Computed values

ZnSmSb$_{2}$ in C222$_{1}$, #20
functional: DFT-r2SCAN
volume of the conventional unit cell (16 atoms): 417.6 Å³
volume per atom: 26.10 Å³